Task: estimate the r2SCAN+U result for VO in #194.
Answer: conventional cell volume 39.92 Å³, number of atoms in the cell 4 and volume per atom 9.980 Å³

Task: estimate the GGA-PBEsol result for Cr6ZnSi in #123 (remark: doubtful).
Answer: volume of the unit cell (8 atoms) 94.26 Å³